DFT results

Q: What does r²SCAN give for Mn4CrS8 (#166)?
A: The convex hull distance ΔE_hull is 48 meV atom⁻¹, the energy of cohesion is 3.95 eV atom⁻¹, the total density of states (TDOS) at E_F is 0.31 per eV per atom, the band value of the electronic specific heat coefficient is 9.5 mJ/(mol K²) and the density is 3.67 g cm⁻³.

Task: estimate the r²SCAN result for Hf2CoPt (#63).
Answer: convex hull distance ΔE_hull 50 meV atom⁻¹, energy of cohesion 6.55 eV atom⁻¹, total density of states (TDOS) at E_F 0.42 per eV per atom, band value of the electronic specific heat coefficient 3.96 mJ/(mol K²), density 14.51 g cm⁻³ and spin-orbit-corrected formation energy per atom -0.772 eV atom⁻¹

Q: What does r2SCAN+rVV10 give for Rb3KNa2Bi2 (#156)?
A: The 50 K vibrational entropy is 98.4 J/(mol K), the 100 K vibrational entropy is 207.2 J/(mol K), the 200 K vibrational entropy is 336.0 J/(mol K), the 298 K vibrational entropy is 414.4 J/(mol K), the 600 K vibrational entropy is 552.8 J/(mol K) and the 1000 K vibrational entropy is 654.4 J/(mol K).

Q: What does r2SCAN+rVV10 give for Sn2H3CPO3Cl2 (#2)?
A: The constant-volume heat capacity at 50 K is 64 J/(mol K), the constant-volume heat capacity at 100 K is 115 J/(mol K), the constant-volume heat capacity at 200 K is 166 J/(mol K), the constant-volume heat capacity at 298 K is 192 J/(mol K), the constant-volume heat capacity at 600 K is 239 J/(mol K) and the constant-volume heat capacity at 1000 K is 264 J/(mol K).

Task: estimate the r²SCAN result for HfRhIr2 (P4/mmm).
Answer: convex hull distance ΔE_hull 0.0 meV atom⁻¹, energy of cohesion 7.34 eV atom⁻¹, total density of states (TDOS) at E_F 0.68 per eV per atom, band value of the electronic specific heat coefficient 6.44 mJ/(mol K²), density 18.17 g cm⁻³ and spin-orbit-corrected formation energy per atom -0.831 eV atom⁻¹

Task: estimate the r2SCAN+rVV10 result for RbCuBr3 (#139).
Answer: 50 K vibrational entropy 54.5 J/(mol K), 100 K vibrational entropy 118.0 J/(mol K), 200 K vibrational entropy 195.5 J/(mol K), 298 K vibrational entropy 244.0 J/(mol K), 600 K vibrational entropy 330.0 J/(mol K) and 1000 K vibrational entropy 393.5 J/(mol K)

Task: estimate the r²SCAN result for FeNi12Sb3 (#123).
Answer: convex hull distance ΔE_hull 41 meV atom⁻¹, energy of cohesion 4.35 eV atom⁻¹, total density of states (TDOS) at E_F 0.88 per eV per atom, band value of the electronic specific heat coefficient 33.1 mJ/(mol K²), density 9.61 g cm⁻³ and spin-orbit-corrected formation energy per atom -0.086 eV atom⁻¹

Task: estimate the r²SCAN result for SrZnO2 (#166).
Answer: constant-volume heat capacity at 50 K 23.2 J/(mol K), constant-volume heat capacity at 100 K 49.2 J/(mol K), constant-volume heat capacity at 200 K 72.8 J/(mol K), constant-volume heat capacity at 298 K 83.2 J/(mol K), constant-volume heat capacity at 600 K 94.4 J/(mol K) and constant-volume heat capacity at 1000 K 97.6 J/(mol K)

Task: estimate the r²SCAN result for CaZnGe2O6 (#15).
Answer: constant-volume heat capacity at 50 K 30 J/(mol K), constant-volume heat capacity at 100 K 80 J/(mol K), constant-volume heat capacity at 200 K 148 J/(mol K), constant-volume heat capacity at 298 K 185 J/(mol K), constant-volume heat capacity at 600 K 228 J/(mol K) and constant-volume heat capacity at 1000 K 241 J/(mol K)

Task: estimate the r²SCAN result for Rh4Cu2B3 (Amm2).
Answer: convex hull distance ΔE_hull 16 meV atom⁻¹, energy of cohesion 5.64 eV atom⁻¹, total density of states (TDOS) at E_F 0.28 per eV per atom, band value of the electronic specific heat coefficient 5.85 mJ/(mol K²) and density 9.61 g cm⁻³

Task: estimate the r²SCAN result for Y2Zn3Al (#69).
Answer: convex hull distance ΔE_hull 8 meV atom⁻¹, energy of cohesion 3.19 eV atom⁻¹, total density of states (TDOS) at E_F 0.53 per eV per atom, band value of the electronic specific heat coefficient 7.56 mJ/(mol K²) and density 5.45 g cm⁻³

Task: estimate the r2SCAN, harmonic, at constant volume result for Sr3Ga2O6 (#139).
Answer: harmonic vibrational heat capacity at 298 K calculated with r2SCAN 228 J/(mol K)

Q: What does r²SCAN give for KClO3 phase II (#160)?
A: The 50 K vibrational entropy is 18.0 J/(mol K), the 100 K vibrational entropy is 52.0 J/(mol K), the 200 K vibrational entropy is 101.0 J/(mol K), the 298 K vibrational entropy is 136.0 J/(mol K), the 600 K vibrational entropy is 208.5 J/(mol K) and the 1000 K vibrational entropy is 268.0 J/(mol K).
Experimentally, KClO3 (P21/m) has a standard entropy of 142.97 J/(mol K) (298 K).

Q: What does r2SCAN+rVV10 give for melt-quenched amorphous AlHfZrON (32.1 at.% Al, 5.5 at.% Hf, 4.6 at.% Zr, 36.4 at.% O and 21.4 at.% N) (remark: a learned potential made the glass)?
A: The vibrational entropy at room temperature is 1.74 k_B per atom and the E_ZPE is 86.0 meV atom⁻¹.

Task: estimate the r2SCAN+rVV10, harmonic, at constant volume result for AgTaI6 (#148) (element: Ag).
Answer: harmonic vibrational heat capacity at 298 K calculated with r2SCAN 196.0 J/(mol K)

Task: estimate the PBEsol+DMFT result for HfRh4Zn2Si (#123).
Answer: coefficient of the T-linear term in the electronic heat capacity 3.896 mJ/(mol K²)